compound, space group, system, method, remark, result
RhCu2BaF8, C2/m, -, r2SCAN+U, -, average QTAIM atomic volume of Ba 25.1 Å³; average QTAIM atomic volume of Cu 12.1 Å³; average QTAIM atomic volume of Rh 11.6 Å³; average QTAIM atomic volume of F 13.8 Å³
Au2RhCa8, C2/m, -, r2SCAN, -, DOS at the Fermi level (SOC included) 0.83 per eV per atom
CaAl2Si2-type Cd2BaAs2, -, Cd-site Er (Er_Cd), r2SCAN+rVV10 with HSE06 band edges, 4f levels left out, (+/0) defect level above the top of the valence band 0.98 eV; (+/0) defect level below the bottom of the conduction band 0.01 eV
BaTeF6, Fdd2, -, r2SCAN with spin–orbit coupling, -, spin-orbit-induced spin splitting in the valence band 8 meV; conduction-band spin splitting 180 meV; coefficient α of the linear-in-k spin splitting in the conduction band 0.53 eV Å
Ruddlesden-Popper Ni2K3F7, -, -, r2SCAN+U, -, average QTAIM atomic volume of K 18.2 Å³; average QTAIM atomic volume of Ni 8.5 Å³; average QTAIM atomic volume of F 13.9 Å³
InPd2, Pnma, -, r2SCAN, -, elastic constant C11 213 GPa; elastic constant C12 124 GPa; elastic constant C13 84.9 GPa; elastic constant C22 183 GPa; elastic constant C23 138 GPa; elastic constant C33 231 GPa
InLaGeSe4, P2_1, -, r2SCAN+rVV10, -, energy above the convex hull 120 meV per atom; E_coh per atom 4.16 eV atom⁻¹; ρ_calc 5.36 g/cm^3
AcCeK2Te4, P2/m, -, HSE06, -, calculated energy gap 2.36 eV